First-principles data

* pyrite-type PtAs2(110)/cubic BaSnO3(110), lattice match 2: r2SCAN+rVV10 separation work 1.46 J/m^2, shortest film–substrate distance 2.12 Å, potential step due to the interface dipole 0.310 eV